PBEsol run on Fe3GeZr2 [P6_3/mmc] finished: current-weighted electron mean free path at room temperature = 6.0 nm, current polarization (j_maj − j_min)/(j_maj + j_min) = 23 %